DFT results

HSE06 predicts that BaSr3Sc2Ga2O10 (space group P21) has a largest eigenvalue of the HSE06 κl tensor at 300 K of 2.59 W/(m K). HSE06 predicts that SrHfGeO5 (space group C2/c) (temperature: 300) has a largest eigenvalue of the HSE06 κl tensor at 300 K of 3.52 W/(m K), an average lattice thermal conductivity without isotope scattering at 300 K from the Boltzmann transport equation using HSE06 of 2.67 W/(m K), a four-phonon scattering fraction for heat-carrying phonons at 300 K (BTE, HSE06) of 12.4 %, a phonon MFP at 50% of cumulative κL at 300 K from the HSE06 Boltzmann transport equation of 8.2 nm, a phonon thermal conductivity along a at 300 K from the BTE with HSE06 force constants of 2.86 W/(m K) and a lattice thermal conductivity along the b axis at 300 K from the Boltzmann transport equation with HSE06 of 2.18 W/(m K).